Calculated properties

RPBE gives GaP an orientationally averaged effective hole mass (harmonic average) of 0.189 m_e. When it is measured, the hole mass is 0.5 m_e (zincblende, 300 K).
GGA-PBEsol predicts that CaF2 (Fm-3m) (-3% biaxial strain in the (001) plane, other dimensions held) has an orientationally averaged effective hole mass (harmonic average) of 1.790 m_e, a strain energy of 19.03 meV/atom and an average in-plane stress (σ<sub>xx</sub> + σ<sub>yy</sub>)/2 (tensile > 0) of -7.356 GPa.
DFT-LDA predicts that Zn<sub>2</sub>STe (P3m1, No. 156) has an orientationally averaged effective hole mass (harmonic average) of 0.250 m_e.
r2SCAN meta-GGA predicts that Na3AgO (Pm-3m) has an orientationally averaged effective hole mass (harmonic average) of 0.331 m_e.
GGA-PBEsol gives Al<sub>2</sub>PSb (P3m1, No. 156) (remark: doubtful: the gap is so narrow that the bands may be inverted) an orientationally averaged effective hole mass (harmonic average) of 0.263 m_e.
GGA-PBE predicts that ScInGaN<sub>3</sub> (P3m1, No. 156) has an orientationally averaged effective hole mass (harmonic average) of 0.683 m_e, a Hill shear modulus of 106.8 GPa, a Young's modulus E in the Hill approximation of 270.1 GPa, an elastic stiffness constant C<sub>11</sub> of 364.8 GPa and an elastic stiffness constant C<sub>12</sub> of 123.0 GPa.
GGA-PBEsol gives 3C-SiC (+1% equibiaxial strain in (001), other strain components zero) an orientationally averaged effective hole mass (harmonic average) of 0.481 m_e, a strain energy of 2.788 meV/atom and an average in-plane stress (σ<sub>xx</sub> + σ<sub>yy</sub>)/2 (tensile > 0) of 5.082 GPa. In experiments on unstrained SiC (3C, F-43m), the hole mass is 0.45 m_e.
GGA-PBE predicts that zinc-blende CdS (-2.25% equibiaxial strain in (111), other strain components zero) has an orientationally averaged effective hole mass (harmonic average) of 0.303 m_e, a strain energy of 11.49 meV/atom and an average in-plane stress (σ<sub>xx</sub> + σ<sub>yy</sub>)/2 (tensile > 0) of -3.099 GPa. As measured, unstrained CdS (phase not stated) has a hole mass of 0.8 m_e (weighted average).
GGA-PBEsol predicts that HfSiC2 (P3m1) (+2% uniaxial strain along [1-100]) (remark: doubtful) has an orientationally averaged effective hole mass (harmonic average) of 1.648 m_e.
GGA-PBE predicts that CdZnTe<sub>2</sub> (P-4m2, No. 115) (uniaxial strain ε = +1.6% along [001]) has an orientationally averaged effective hole mass (harmonic average) of 0.147 m_e, a strain energy of 0.740 meV/atom and a uniaxial stress (tension positive) of 0.509 GPa.
DFT-LDA gives zinc-blende SiGe (at 2 gigapascals) an orientationally averaged effective hole mass (harmonic average) of 0.170 m_e.
GGA-PBE predicts that HgZnS<sub>2</sub> (P6<sub>3</sub>mc, No. 186) has an orientationally averaged effective hole mass (harmonic average) of 0.182 m_e.
r2SCAN meta-GGA gives CsRbO<sub>6</sub>Br<sub>2</sub> (R3m, No. 160) an orientationally averaged effective hole mass (harmonic average) of 2.142 m_e and an enthalpy of mixing ΔH<sub>mix</sub> from the R3m end members RbO<sub>3</sub>Br and CsO<sub>3</sub>Br of 4.692 meV/atom.
GGA-PBE predicts that antifluorite Rb<sub>2</sub>Se (remark: doubtful) has an orientationally averaged effective hole mass (harmonic average) of 2.608 m_e.
optB86b-vdW gives cristobalite-type BPO4 (I-4) (remark: doubtful) an orientationally averaged effective hole mass (harmonic average) of 3.704 m_e.
WC gives C (Fd-3m) (-0.8% biaxial strain in the (001) plane) an orientationally averaged effective hole mass (harmonic average) of 0.343 m_e, a strain energy of 2.592 meV/atom and an average in-plane stress (σ<sub>xx</sub> + σ<sub>yy</sub>)/2 (tensile > 0) of -9.216 GPa. When unstrained C (diamond, Fd-3m) is measured, the hole mass is 0.75 m_e (298 K).
PBE+D3(BJ) predicts that zinc-blende ZnSe (F-43m) (at 0.5 GPa) has an orientationally averaged effective hole mass (harmonic average) of 0.229 m_e. In the lab, ZnSe (zincblende, F-43m) at ambient pressure shows a hole mass of 0.6 m_e (300 K).
DFT-LDA gives RbSnAs (P63mc) an orientationally averaged effective hole mass (harmonic average) of 0.216 m_e, a Hill shear modulus of 18.98 GPa, a Young's modulus E in the Hill approximation of 47.29 GPa, an elastic stiffness constant C<sub>11</sub> of 59.19 GPa and an elastic stiffness constant C<sub>12</sub> of 20.27 GPa.
GGA-PBE gives rock-salt SrSe (Fm-3m, No. 225) (uniaxial strain ε = -1.6% along [110]) an orientationally averaged effective hole mass (harmonic average) of 0.418 m_e.
GGA-PBEsol gives LiAsCl<sub>6</sub> (R-3, No. 148) (remark: doubtful) an orientationally averaged effective hole mass (harmonic average) of 2.707 m_e.
GGA-PBEsol predicts that ScAl3N4 (Cm) (remark: doubtful) has an orientationally averaged effective hole mass (harmonic average) of 2.899 m_e.
TASK gives Sc<sub>2</sub>AlN<sub>3</sub> (I4/mmm, No. 139) (uniaxial strain ε = +4.5% along [001]) an orientationally averaged effective hole mass (harmonic average) of 0.197 m_e.
PBEsol+D3 gives a sheet of InGaSe2 (on the lattice of InGaS2) an orientationally averaged effective hole mass (harmonic average) of 0.267 m_e.
GGA-PBEsol gives HgZn<sub>3</sub>Se<sub>4</sub> (Cm, No. 8) an orientationally averaged effective hole mass (harmonic average) of 0.154 m_e.